r2SCAN+SOC gives W3Ta4Mo5 [Imm2, No. 44] a unit-cell volume of 392.8 Å³, a number of formula units Z of 2 and a volume per atom of 16.37 Å³.